First-principles data

r2SCAN meta-GGA predicts that La2NiCuC in P4/mmm has a quadrupole coupling size (Ni) of 24.5 MHz, a highest NQR line (Ni) of 12.3 MHz, a field gradient Vzz (Cu) of -1.07 ×10²¹ V/m², a field gradient's asymmetry (Cu) of 0.00, a quadrupole coupling size (Cu) of 5.69 MHz and a highest NQR line (Cu) of 2.84 MHz. r2SCAN meta-GGA predicts that SrZrNbIr$_{2}$ in #119 has a quadrupole coupling size (Zr) of 54.0 MHz, a highest NQR line (Zr) of 16.2 MHz, a field gradient Vzz (Nb) of 9.14 ×10²¹ V/m², a field gradient's asymmetry (Nb) of 0.00, a quadrupole coupling size (Nb) of 70.7 MHz and a highest NQR line (Nb) of 11.8 MHz. r2SCAN+rVV10 gives CsLiThS$_{3}$ in #63 a quadrupole coupling size (Li) of 0.059 MHz, a highest NQR line (Li) of 0.033 MHz, a field gradient Vzz (Th) of 17.9 ×10²¹ V/m², a field gradient's asymmetry (Th) of 0.95, a quadrupole coupling size (Th) of 1348 MHz and a highest NQR line (Th) of 360 MHz. r2SCAN meta-GGA predicts that Mg$_{2}$MnGaN$_{4}$ in #31 has a quadrupole coupling size (Mn) of 26.9 MHz, a highest NQR line (Mn) of 8.07 MHz, a field gradient Vzz (Ga) of 2.12 ×10²¹ V/m², a field gradient's asymmetry (Ga) of 0.40, a quadrupole coupling size (Ga) of 8.76 MHz and a highest NQR line (Ga) of 4.49 MHz. r2SCAN meta-GGA predicts that ScNiAl$_{2}$ in #63 has a quadrupole coupling size (Ni) of 9.80 MHz, a highest NQR line (Ni) of 5.00 MHz, a field gradient Vzz (Al) of 1.75 ×10²¹ V/m², a field gradient's asymmetry (Al) of 0.13, a quadrupole coupling size (Al) of 6.19 MHz and a highest NQR line (Al) of 1.85 MHz. r2SCAN+rVV10 gives CuGa$_{2}$AsTe$_{2}$ in #119 a quadrupole coupling size (Ga) of 8.42 MHz, a highest NQR line (Ga) of 4.39 MHz, a field gradient Vzz (As) of -2.13 ×10²¹ V/m², a field gradient's asymmetry (As) of 0.00, a quadrupole coupling size (As) of 16.0 MHz and a highest NQR line (As) of 8.02 MHz. r2SCAN meta-GGA predicts that Ce$_{2}$O$_{2}$S in #164 has a quadrupole coupling size (S) of 2.07 MHz and a highest NQR line (S) of 1.03 MHz. r2SCAN+rVV10 predicts that Cs$_{4}$HfSe$_{4}$ in #121 has a quadrupole coupling size (Hf) of 100 MHz, a highest NQR line (Hf) of 21.5 MHz, a field gradient Vzz (Se) of 0.34 ×10²¹ V/m² and a field gradient's asymmetry (Se) of 0.78. r2SCAN+rVV10 gives KLuBeSe$_{3}$ in #63 a quadrupole coupling size (Lu) of 778 MHz, a highest NQR line (Lu) of 166 MHz, a field gradient Vzz (Be) of -0.34 ×10²¹ V/m², a field gradient's asymmetry (Be) of 0.57, a quadrupole coupling size (Be) of 0.433 MHz and a highest NQR line (Be) of 0.228 MHz. r2SCAN meta-GGA gives Zr$_{3}$Ni$_{2}$Cu$_{4}$ in #189 a quadrupole coupling size (Ni) of 23.9 MHz and a highest NQR line (Ni) of 12.0 MHz. r2SCAN meta-GGA gives CaNi4Si4 in I4/m a quadrupole coupling size (Ni) of 5.15 MHz, a highest NQR line (Ni) of 2.71 MHz, a field gradient Vzz (Si) of -1.89 ×10²¹ V/m² and a field gradient's asymmetry (Si) of 0.96. r2SCAN+U predicts that CuMg2(PO4)2 in P-1 has a quadrupole coupling size (Mg) of 5.42 MHz, a highest NQR line (Mg) of 1.61 MHz, a field gradient Vzz (P) of -2.14 ×10²¹ V/m² and a field gradient's asymmetry (P) of 0.39. r2SCAN+U gives La$_{2}$MnRhO$_{6}$ in #12 a quadrupole coupling size (Mn) of 29.7 MHz, a highest NQR line (Mn) of 8.81 MHz, a field gradient Vzz (Rh) of -2.13 ×10²¹ V/m² and a field gradient's asymmetry (Rh) of 0.23. r2SCAN meta-GGA predicts that Ti3Ni4Al in P4/mmm has a quadrupole coupling size (Al) of 0.826 MHz and a highest NQR line (Al) of 0.248 MHz. r2SCAN meta-GGA gives Pd4In3Ga in R3 a quadrupole coupling size (Ga) of 31.6 MHz and a highest NQR line (Ga) of 15.8 MHz. r2SCAN meta-GGA gives Y$_{8}$RuZn$_{2}$ in #12 a quadrupole coupling size (Zn) of 11.9 MHz and a highest NQR line (Zn) of 3.41 MHz. r2SCAN meta-GGA gives SrCa$_{2}$LaS$_{4}$ in #10 a quadrupole coupling size (La) of 8.79 MHz and a highest NQR line (La) of 1.87 MHz. r2SCAN+U+rVV10 predicts that MnMo$_{2}$O$_{8}$ in #2 has a quadrupole coupling size (Mo) of 3.45 MHz and a highest NQR line (Mo) of 1.03 MHz. r2SCAN meta-GGA gives Ni$_{5}$GaAl$_{2}$ in #139 a quadrupole coupling size (Al) of 0.227 MHz and a highest NQR line (Al) of 0.068 MHz. r2SCAN meta-GGA gives La$_{2}$CuZn in #123 a quadrupole coupling size (Cu) of 0.927 MHz and a highest NQR line (Cu) of 0.464 MHz. r2SCAN meta-GGA gives Rb$_{2}$KEuF$_{6}$ in #14 a quadrupole coupling size (K) of 0.936 MHz and a highest NQR line (K) of 0.478 MHz. r2SCAN meta-GGA predicts that CuZn$_{2}$AlS$_{4}$ in #121 has a quadrupole coupling size (Zn) of 0.938 MHz, a highest NQR line (Zn) of 0.281 MHz, a field gradient Vzz (Al) of -0.13 ×10²¹ V/m², a field gradient's asymmetry (Al) of 0.00, a quadrupole coupling size (Al) of 0.460 MHz and a highest NQR line (Al) of 0.138 MHz. r2SCAN meta-GGA predicts that Cu$_{2}$InAlSe$_{2}$S$_{2}$ in #5 has a quadrupole coupling size (S) of 9.31 MHz and a highest NQR line (S) of 5.11 MHz. r2SCAN meta-GGA predicts that LiCaN in #62 has a quadrupole coupling size (Ca) of 3.22 MHz, a highest NQR line (Ca) of 0.687 MHz, a field gradient Vzz (N) of 1.14 ×10²¹ V/m², a field gradient's asymmetry (N) of 0.33, a quadrupole coupling size (N) of 0.563 MHz and a highest NQR line (N) of 0.468 MHz. r2SCAN meta-GGA gives Cu$_{2}$PdGe in #69 a quadrupole coupling size (Ge) of 14.0 MHz and a highest NQR line (Ge) of 2.20 MHz. r2SCAN+rVV10 predicts that Cs2KGaAs2 in Ibam has a quadrupole coupling size (K) of 5.31 MHz, a highest NQR line (K) of 2.82 MHz, a field gradient Vzz (Ga) of -0.73 ×10²¹ V/m², a field gradient's asymmetry (Ga) of 0.98, a quadrupole coupling size (Ga) of 3.01 MHz and a highest NQR line (Ga) of 1.73 MHz. r2SCAN meta-GGA gives La$_{2}$TiVS$_{6}$ in #14 a quadrupole coupling size (Ti) of 12.3 MHz, a highest NQR line (Ti) of 2.42 MHz, a field gradient Vzz (V) of 1.33 ×10²¹ V/m², a field gradient's asymmetry (V) of 0.65, a quadrupole coupling size (V) of 1.67 MHz and a highest NQR line (V) of 0.343 MHz. r2SCAN meta-GGA gives Ba3ZrRuO7 in I4mm a quadrupole coupling size (Ru) of 94.5 MHz and a highest NQR line (Ru) of 28.2 MHz. r2SCAN+rVV10 gives C$_{16}$H$_{28}$CuN$_{2}$O$_{10}$S$_{4}$ in #2 a quadrupole coupling size (Cu) of 3.36 MHz and a highest NQR line (Cu) of 1.89 MHz. r2SCAN meta-GGA gives Ba$_{2}$Mg$_{2}$Ag in #15 a quadrupole coupling size (Mg) of 2.75 MHz, a highest NQR line (Mg) of 0.782 MHz, a field gradient Vzz (Ag) of -3.20 ×10²¹ V/m² and a field gradient's asymmetry (Ag) of 0.10. r2SCAN+U predicts that Ba$_{4}$CoTi$_{2}$O$_{10}$ in #64 has a quadrupole coupling size (Ti) of 2.89 MHz and a highest NQR line (Ti) of 0.577 MHz. r2SCAN meta-GGA gives Cs$_{2}$IrO$_{2}$F$_{4}$ in #12 a quadrupole coupling size (O) of 5.95 MHz, a highest NQR line (O) of 1.74 MHz, a field gradient Vzz (F) of 19.2 ×10²¹ V/m² and a field gradient's asymmetry (F) of 0.08.